Calculated properties

With DFT-r2SCAN, we obtain for CsCaPO4 (space group P21/m) a magnitude of C_Q(Ca) of 1.64 MHz, a highest ν_NQR(Ca) of 0.339 MHz, an electric field gradient (EFG) V_zz at phosphorus nuclei of -0.85 ×10²¹ V/m² and a η_Q(P) of 0.87.